According to DFT (r2SCAN), CaAuIn (Pnma) has a principal component of the electric field gradient at the calcium site of 1.33 ×10²¹ V/m², a Ca-site field-gradient asymmetry parameter of 0.19, a magnitude of C_Q(Ca) of 1.31 MHz, a highest nuclear quadrupole resonance frequency of calcium of 0.280 MHz, a principal component of the electric field gradient at the indium site of 7.36 ×10²¹ V/m² and an In-site field-gradient asymmetry parameter of 0.68.